Computed values

At the r2SCAN+rVV10 level, trigonal Sn3Au3AgIn2 (P3m1) shows a unit-cell volume of 208.8 Å³ and a number of formula units Z of 1.

At the DFT (r2SCAN) level, rhombohedral Zr4HfC5 (R-3m) shows a unit cell volume (hexagonal axes) of 388.8 Å³ and a number of formula units Z of 3.

At the PET-OMat-S (machine-learned potential) level, orthorhombic GaAu2Mg2 (Immm) shows a unit cell volume of 194.4 Å³ and a number of formula units Z of 2.

At the DFT (r2SCAN) level, monoclinic IrAuO4 (P2/m) shows a volume of the conventional unit cell of 77.52 Å³, a number of formula units Z of 1 and a volume per atom of 12.92 Å³.

According to DFT (r2SCAN), tetragonal Ta4CuNa7Sb4O24 (P-4) has a cell volume V of 458.0 Å³ and a number of atoms in the cell of 40.

According to DFT (r2SCAN), tetragonal RuTa has a unit cell volume (2 atoms) of 31.44 Å³ and a volume per atom of 15.72 Å³.

At the DFT (r2SCAN) level, orthorhombic Pd4FeTi (Cmmm) shows a conventional cell volume of 174.7 Å³ and a number of atoms in the cell of 12.

At the revTPSS level, PbMgSnTe3 (Imm2) shows a unit cell volume of 370.3 Å³ and a number of atoms in the cell of 12.

At the r2SCAN+rVV10 level, TlCeSe2 (R-3m) shows a conventional cell volume (hexagonal axes) of 372.1 Å³ and a number of atoms in the cell of 12.

According to DFT (r2SCAN), orthorhombic Nb8O (Fmmm) has a unit cell volume (36 atoms) of 606.2 Å³.

According to DFT (r2SCAN), tetragonal Bi4Zr4Zn3Mg (I4mm) has a unit cell volume of 557.6 Å³ and a number of formula units Z of 2.

At the DFT (r2SCAN) level, tetragonal ordered TaFeRuGa0.6Al0.4 (P4/nmm) shows a unit cell volume (40 atoms) of 556.8 Å³ and a volume per atom of 13.92 Å³.

According to GFN1-xTB (tight binding), Nb2Se (P4/nmm) (remark: doubtful: it relaxed to a cell whose proportions differ from the given one's by over 8%) has a unit cell volume (6 atoms) of 104.4 Å³.

According to DFT (PBEsol), hexagonal SbVC2 (P6_3mc) has a cell volume (8 atoms) of 111.6 Å³.

According to DFT (r2SCAN), NaBS2O8 (P1) has a cell volume V (12 atoms) of 137.3 Å³.

At the MACE-MPA-0 (machine-learned potential) level, orthorhombic GaCuV4 (Cmmm) shows a cell volume V of 163.6 Å³ and a number of formula units Z of 2.

According to DFT (r2SCAN), α2-GaTi3 has a unit cell volume of 129.2 Å³ and a number of formula units Z of 2.

According to r2SCAN+rVV10, triclinic TlRbBr3 (P-1) has a cell volume (20 atoms) of 655.8 Å³.

According to r2SCAN+U+rVV10, monoclinic MnAgK2Br6 (C2/m) has a unit-cell volume of 580.8 Å³ and a number of atoms in the cell of 20.

At the hybrid DFT (HSE06) level, monoclinic Pb5S2Se2Te (C2/m) shows a volume of the unit cell of 586.8 Å³ and a number of formula units Z of 2.

At the r2SCAN+U level, monoclinic MoGaO3 (C2/c) shows a volume of the conventional unit cell of 520.0 Å³ and a number of formula units Z of 8.

At the DFT (PBEsol) level, tetragonal ordered In0.5Al0.5Sn (P4/mmm) shows a conventional cell volume of 96.26 Å³ and a number of atoms in the cell of 4.

According to r2SCAN+U, monoclinic Mn3K2F8 (C2/m) has a cell volume (26 atoms) of 430.6 Å³.

At the r2SCAN+rVV10 level, cubic ThRb2I6 (Fm-3m) shows a cell volume V (Z = 4) of 1670 Å³ and a volume per atom of 46.39 Å³.